r²SCAN with HSE06 band edges gives interstitial H in CuAlTeS (Cc) a number of unpaired electrons (q = +1) of 0.00, a number of unpaired electrons (q = 0) of 1 and a number of unpaired electrons (q = -1) of 0.00.
r²SCAN+rVV10 with HSE06 band edges predicts that the bismuth vacancy (VBi) in Bi₄Mg₅Ba (P-3m1) (site 2d at 1/3 2/3 0.4) has a number of unpaired electrons (q = +1) of 0.00 and a number of unpaired electrons (q = 0) of 1.
r²SCAN with HSE06 band edges predicts that an iron-for-zinc substitution (FeZn) in stannite-type GaZn₂CuSe₄ (remark: further charges may be stable) has a number of unpaired electrons (q = +1) of 5, a number of unpaired electrons (q = 0) of 4 and a number of unpaired electrons (q = -1) of 3.
r²SCAN with HSE06 band edges gives a fluorine-for-oxygen substitution (FO) in fluorite CeO₂ (remark: further charges may be stable) a number of unpaired electrons (q = +1) of 0.00 and a number of unpaired electrons (q = 0) of 1.
r²SCAN+rVV10 with HSE06 band edges gives an iron-for-magnesium substitution (FeMg) in ZnMg₂Te₃ (Cc) (site 4a at 0 0.08 0) (remark: further charges may be stable) a number of unpaired electrons (q = +1) of 5, a number of unpaired electrons (q = 0) of 4 and a number of unpaired electrons (q = -1) of 3.
r²SCAN with HSE06 band edges gives a cobalt-for-copper substitution (CoCu) in InCuSeS (Cc) (remark: further charges may be stable) a number of unpaired electrons (q = +1) of 3 and a number of unpaired electrons (q = 0) of 2.
r²SCAN with HSE06 band edges predicts that interstitial O in Bi10O12(SeO4)3 (C2) (remark: further charges may be stable) has a number of unpaired electrons (q = +1) of 1, a number of unpaired electrons (q = 0) of 0.00 and a number of unpaired electrons (q = -2) of 0.00.
r²SCAN with HSE06 band edges gives a native indium interstitial (Inᵢ) in calcite-type InBO₃ (R-3c) (remark: further charges may be stable) a number of unpaired electrons (q = +3) of 0.00, a number of unpaired electrons (q = +2) of 1 and a number of unpaired electrons (q = +1) of 0.00.
r²SCAN with HSE06 band edges gives the strontium vacancy (Vac_Sr) in V₂SnSrO₈ (C2/c) (remark: further charges may be stable) a number of unpaired electrons (q = +2) of 0.00, a number of unpaired electrons (q = 0) of 0.00, a number of unpaired electrons (q = -1) of 1 and a number of unpaired electrons (q = -2) of 0.00.
r²SCAN with HSE06 band edges gives the fluorine vacancy (VF) in TiZnF₆ (R-3) a number of unpaired electrons (q = +1) of 0.00, a number of unpaired electrons (q = 0) of 1 and a number of unpaired electrons (q = -1) of 0.00.
r²SCAN with HSE06 band edges gives a nitrogen-for-oxygen substitution (NO) in Mg₄Sb₂O₉ (P-3c1) (site 6f at 0.29 0 0.25) a number of unpaired electrons (q = +1) of 2, a number of unpaired electrons (q = 0) of 1 and a number of unpaired electrons (q = -1) of 0.00.
r²SCAN with HSE06 band edges predicts that Ca vacancy in CaY2ZrO6 (R3) (remark: further charges may be stable) has a number of unpaired electrons (q = +3) of 1, a number of unpaired electrons (q = +2) of 0.00, a number of unpaired electrons (q = -1) of 1 and a number of unpaired electrons (q = -2) of 0.00.
r²SCAN with HSE06 band edges gives a chlorine-for-oxygen substitution (ClO) in M-type TaLuO₄ (C2/c) (site 8f at 0.16 0.29 0.66) (remark: further charges may be stable) a number of unpaired electrons (q = +1) of 0.00, a number of unpaired electrons (q = 0) of 1 and a number of unpaired electrons (q = -1) of 0.00.
r²SCAN with HSE06 band edges gives Cl on O's site in ZnPt3O6 (Cmmm) (site 4j at 0 0.15 0.5) (remark: further charges may be stable) a number of unpaired electrons (q = +1) of 0.00 and a number of unpaired electrons (q = 0) of 1.
r²SCAN+rVV10 with HSE06 band edges gives the sulfur vacancy (VS) in ordered W₀.₂₅Mo₀.₇₅S₂ (P-6m2) (site 2h at 1/3 2/3 0.44) a number of unpaired electrons (q = 0) of 0.00 and a number of unpaired electrons (q = -1) of 1.
r²SCAN+rVV10 with HSE06 band edges gives a manganese-for-cadmium substitution (MnCd) in Cd₂HgTe₃ (Cmc2₁) a number of unpaired electrons (q = 0) of 5.
r²SCAN with HSE06 band edges predicts that a native carbon interstitial (Cᵢ) in 21R-SiC has a number of unpaired electrons (q = +2) of 0.00, a number of unpaired electrons (q = +1) of 1 and a number of unpaired electrons (q = 0) of 2.
r²SCAN+rVV10 with HSE06 band edges gives the tellurium vacancy (VTe) in Mg₃TeSe₂ (Cc) (remark: further charges may be stable) a number of unpaired electrons (q = +2) of 0.00, a number of unpaired electrons (q = 0) of 0.00 and a number of unpaired electrons (q = -1) of 1.
r²SCAN with HSE06 band edges gives a vanadium-for-zinc substitution in Be₂ZnSe₃ (Cc) a number of unpaired electrons (q = +1) of 2, a number of unpaired electrons (q = 0) of 3 and a number of unpaired electrons (q = -1) of 4.
r²SCAN with HSE06 band edges gives Mn on Al's site in BeAl2SiN4 (I-42m) a number of unpaired electrons (q = +2) of 2, a number of unpaired electrons (q = +1) of 3, a number of unpaired electrons (q = 0) of 4 and a number of unpaired electrons (q = -1) of 5.
r²SCAN+rVV10 with HSE06 band edges gives S on F's site in SnPO3F (P21/c) a number of unpaired electrons (q = +1) of 0.00, a number of unpaired electrons (q = 0) of 1 and a number of unpaired electrons (q = -1) of 0.00.
r²SCAN with HSE06 band edges gives Cl on O's site in Li8Nb2O9 (P-1) (site 2i at 0.42 0.36 0.06) (remark: further charges may be stable) a number of unpaired electrons (q = +1) of 0.00 and a number of unpaired electrons (q = 0) of 1.
r²SCAN with HSE06 band edges predicts that a carbon-for-oxygen substitution (CO) in rhombohedral In₂O₃ (remark: further charges may be stable) has a number of unpaired electrons (q = +4) of 0.00, a number of unpaired electrons (q = +3) of 1, a number of unpaired electrons (q = +2) of 0.00 and a number of unpaired electrons (q = -1) of 1.
r²SCAN with HSE06 band edges predicts that S vacancy in AgBS2 (R3c) (site 18b at 0.04 0.25 0.64) has a number of unpaired electrons (q = +2) of 0.00, a number of unpaired electrons (q = 0) of 0.00, a number of unpaired electrons (q = -1) of 1 and a number of unpaired electrons (q = -2) of 0.00.
r²SCAN with HSE06 band edges gives the iridium vacancy (VIr) in IrP₂ (P2₁/c) (remark: further charges may be stable) a number of unpaired electrons (q = 0) of 1 and a number of unpaired electrons (q = -1) of 2.
r²SCAN with HSE06 band edges gives a silicon-for-antimony substitution (SiSb) in Li₃SbO₄ (P2/c) a number of unpaired electrons (q = +1) of 0.00, a number of unpaired electrons (q = 0) of 1 and a number of unpaired electrons (q = -1) of 0.00.
r²SCAN with HSE06 band edges predicts that a zinc-for-magnesium substitution (ZnMg) in sellaite (MgF₂) (remark: further charges may be stable) has a number of unpaired electrons (q = +1) of 1, a number of unpaired electrons (q = 0) of 0.00 and a number of unpaired electrons (q = -2) of 0.00.
r²SCAN with HSE06 band edges gives the cadmium vacancy (VCd) in CdCu₂SiSe₄ (Pmn2₁) (remark: further charges may be stable) a number of unpaired electrons (q = -1) of 1 and a number of unpaired electrons (q = -2) of 0.00.
r²SCAN+rVV10 with HSE06 band edges predicts that a native sulfur interstitial (Sᵢ) in ordered BaSe₀.₂₅S₀.₇₅ (Cmmm) has a number of unpaired electrons (q = +2) of 0.00, a number of unpaired electrons (q = +1) of 1, a number of unpaired electrons (q = 0) of 0.00 and a number of unpaired electrons (q = -2) of 0.00.
r²SCAN+rVV10 with HSE06 band edges gives a manganese-for-silver substitution (MnAg) in Ag₃K₃As₂ (R-3m) a number of unpaired electrons (q = +1) of 5 and a number of unpaired electrons (q = 0) of 4.
r²SCAN with HSE06 band edges predicts that a native aluminum interstitial (Alᵢ) in 2H-AlCuO₂ has a number of unpaired electrons (q = +3) of 0.00, a number of unpaired electrons (q = +2) of 1, a number of unpaired electrons (q = +1) of 0.00, a number of unpaired electrons (q = 0) of 1 and a number of unpaired electrons (q = -1) of 0.00.
r²SCAN with HSE06 band edges predicts that interstitial Zr in Y4Zr3O12 (P-1) has a number of unpaired electrons (q = -2) of 0.00.